triclinic U3N5 (space group P-1) | PET-OMat, harmonic, on a structure that the potential relaxed and DFT didn't | ratio of the lowest phonon gap's upper edge to its lower (1 if there is no gap) by a learned potential 1.27 | zero-point energy by a learned potential 53.9 meV per atom | vibrational entropy at 298 K by a learned potential 185.6 J/(mol K)
hexagonal UCuGe (space group P-6m2) | r2SCAN | energy above hull 0.0 meV/atom | cohesive energy 4.75 eV/atom | states at Fermi level 0.74 per eV per atom | unenhanced Sommerfeld coefficient 5.28 mJ/(mol K²) | density 10.42 g/cm³ | formation energy with spin-orbit coupling -0.334 eV/atom
SrLa2YRu (space group P4/mmm) | r2SCAN | energy above hull 79 meV/atom | cohesive energy 4.16 eV/atom | states at Fermi level 0.89 per eV per atom | unenhanced Sommerfeld coefficient 10.45 mJ/(mol K²) | density 5.13 g/cm³
monoclinic Ag4SbSe4 (space group C2/m) | r2SCAN+rVV10 | energy above hull 69 meV/atom | cohesive energy 3.02 eV/atom | states at Fermi level 0.31 per eV per atom | unenhanced Sommerfeld coefficient 6.66 mJ/(mol K²) | density 7.21 g/cm³ | formation energy with spin-orbit coupling -0.094 eV/atom
MgVCo4Ga2 (space group P4/mmm) | PBEsol+DMFT | electronic heat capacity coefficient γ 27.608 mJ/(mol K²)
orthorhombic Pd2NiSi (space group Cmcm) | r2SCAN | energy above hull 111 meV/atom | cohesive energy 4.82 eV/atom | states at Fermi level 0.41 per eV per atom | unenhanced Sommerfeld coefficient 3.84 mJ/(mol K²) | density 9.51 g/cm³
Hf3NbN4 (space group Pmmm) | PBEsol+DMFT | electronic heat capacity coefficient γ 6.560 mJ/(mol K²)
monoclinic manganese(II) antimonate (MnSb2O6) (space group C2/m) | r2SCAN+U | energy above hull 60 meV/atom | states at Fermi level 0.12 per eV per atom | unenhanced Sommerfeld coefficient 2.52 mJ/(mol K²) | density 6.14 g/cm³ | formation energy with spin-orbit coupling -1.722 eV/atom
La4RuZn (space group F-43m) | r2SCAN | energy above hull 22 meV/atom | cohesive energy 4.19 eV/atom | states at Fermi level 1.00 per eV per atom | unenhanced Sommerfeld coefficient 14.22 mJ/(mol K²) | density 6.97 g/cm³
orthorhombic YCoSi (space group Pnma) | r2SCAN | cohesive energy 5.17 eV/atom | states at Fermi level 0.70 per eV per atom | unenhanced Sommerfeld coefficient 4.92 mJ/(mol K²) | density 5.80 g/cm³
trigonal SrMnTeO6 (space group P312) | r2SCAN+U | vibrational entropy (50 K) 10.8 J/(mol K) | vibrational entropy (100 K) 40.5 J/(mol K) | vibrational entropy (200 K) 103.5 J/(mol K) | vibrational entropy (298 K) 161.1 J/(mol K) | vibrational entropy (600 K) 291.6 J/(mol K) | vibrational entropy (1000 K) 399.6 J/(mol K)
trigonal Cu2CoCrO4 (space group P-3m1) | r2SCAN+U | isochoric heat capacity (50 K) 22.4 J/(mol K) | isochoric heat capacity (100 K) 54.4 J/(mol K) | isochoric heat capacity (200 K) 109.6 J/(mol K) | isochoric heat capacity (298 K) 144.0 J/(mol K) | isochoric heat capacity (600 K) 182.4 J/(mol K) | isochoric heat capacity (1000 K) 192.8 J/(mol K)
tetragonal VCoIr6 (space group P4/mmm) | r2SCAN | energy above hull 30 meV/atom | cohesive energy 6.77 eV/atom | states at Fermi level 0.78 per eV per atom | unenhanced Sommerfeld coefficient 14.72 mJ/(mol K²) | density 19.14 g/cm³ | formation energy with spin-orbit coupling -0.249 eV/atom
monoclinic Co3Ag2Al (space group C2/m) | PBEsol+DMFT | electronic heat capacity coefficient γ 106.62 mJ/(mol K²)
Al2SiTe (space group I-42d) | r2SCAN+rVV10, harmonic | ratio of the lowest phonon gap's upper edge to its lower (1 if there is no gap) by r2SCAN 1.05 | zero-point energy by r2SCAN 43.6 meV per atom | vibrational entropy at 298 K by r2SCAN 114.0 J/(mol K)
monoclinic PbCdOCl2 (space group P21/c) | r2SCAN | isochoric heat capacity (50 K) 49.5 J/(mol K) | isochoric heat capacity (100 K) 81.0 J/(mol K) | isochoric heat capacity (200 K) 106.0 J/(mol K) | isochoric heat capacity (298 K) 115.0 J/(mol K) | isochoric heat capacity (600 K) 122.0 J/(mol K) | isochoric heat capacity (1000 K) 123.5 J/(mol K)
CaRh4O8 (space group R-3m) | r2SCAN | energy above hull 85 meV/atom | cohesive energy 4.84 eV/atom | states at Fermi level 0.33 per eV per atom | unenhanced Sommerfeld coefficient 10.3 mJ/(mol K²) | density 5.63 g/cm³
ScAlCO (space group R-3m) | r2SCAN | vibrational entropy (50 K) 2.0 J/(mol K) | vibrational entropy (100 K) 9.2 J/(mol K) | vibrational entropy (200 K) 33.2 J/(mol K) | vibrational entropy (298 K) 58.0 J/(mol K) | vibrational entropy (600 K) 115.2 J/(mol K) | vibrational entropy (1000 K) 163.2 J/(mol K)
orthorhombic dimolybdenum boride (space group Cmcm), spin-orbit: if heavy | r2SCAN with the coupling to phonons | Sommerfeld coefficient γ in r2SCAN, with any correction for spin-orbit coupling 3.67 mJ/(mol K²) [measured: Mo2B (I4/mcm): Sommerfeld coefficient 8.52 mJ/(mol K²)]
Ta7Ru (space group I4/mmm) | PBEsol+DMFT | electronic heat capacity coefficient γ 17.360 mJ/(mol K²)
monoclinic LaPt3Si2 (space group C2/m) | r2SCAN | energy above hull 90 meV/atom | cohesive energy 6.09 eV/atom | states at Fermi level 0.44 per eV per atom | unenhanced Sommerfeld coefficient 6.18 mJ/(mol K²) | density 11.94 g/cm³ | formation energy with spin-orbit coupling -1.018 eV/atom
A15 V3Au (space group Pm-3n) | PBEsol+DMFT | electronic heat capacity coefficient γ 36.396 mJ/(mol K²)
triclinic La4CuMn3O12 (space group P-1) | r2SCAN+U | energy above hull 0.0 meV/atom | states at Fermi level 0.11 per eV per atom | unenhanced Sommerfeld coefficient 5.2 mJ/(mol K²) | density 6.81 g/cm³
monoclinic Ba6PdPtAg2 (space group P21/c) | r2SCAN | energy above hull 32 meV/atom | cohesive energy 3.20 eV/atom | states at Fermi level 0.61 per eV per atom | unenhanced Sommerfeld coefficient 14.4 mJ/(mol K²) | density 5.43 g/cm³ | formation energy with spin-orbit coupling -0.411 eV/atom
Rh6CoNi (space group Pmma), 2 + 2 superlattice | PBEsol+DMFT | electronic heat capacity coefficient γ 61.656 mJ/(mol K²)
rhombohedral Sc4NiPt2Zn (space group R-3m) | r2SCAN | energy above hull 11 meV/atom | cohesive energy 5.09 eV/atom | states at Fermi level 0.66 per eV per atom | unenhanced Sommerfeld coefficient 12.48 mJ/(mol K²) | density 8.31 g/cm³ | formation energy with spin-orbit coupling -0.890 eV/atom
AlTi4N2S (space group P-6m2) | r2SCAN | energy above hull 56 meV/atom | cohesive energy 5.86 eV/atom | states at Fermi level 0.54 per eV per atom | unenhanced Sommerfeld coefficient 10.16 mJ/(mol K²) | density 4.58 g/cm³
tetragonal Zr5Pd (space group P4/mmm) | r2SCAN | energy above hull 38 meV/atom | cohesive energy 5.63 eV/atom | states at Fermi level 1.04 per eV per atom | unenhanced Sommerfeld coefficient 14.64 mJ/(mol K²) | density 7.19 g/cm³
orthorhombic Ti5C4O (space group Immm) | PBEsol+DMFT | electronic heat capacity coefficient γ 7.24 mJ/(mol K²)
non-crystalline Co–B–P (81 at.% Co, 10 at.% B and 9 at.% P) | r2SCAN (remark: a learned potential made the glass) | vibrational entropy at 300 K 3.22 k_B per atom | zero-point energy 44.3 meV/atom
MoNi3Pt2 (space group C2/m) | r2SCAN | energy above hull 85 meV/atom | cohesive energy 5.27 eV/atom | states at Fermi level 0.90 per eV per atom | unenhanced Sommerfeld coefficient 12.78 mJ/(mol K²) | density 14.21 g/cm³ | formation energy with spin-orbit coupling -0.105 eV/atom
Sr2CuZn3 (space group Fmmm) | r2SCAN | energy above hull 22 meV/atom | cohesive energy 2.17 eV/atom | states at Fermi level 0.66 per eV per atom | unenhanced Sommerfeld coefficient 9.24 mJ/(mol K²) | density 4.91 g/cm³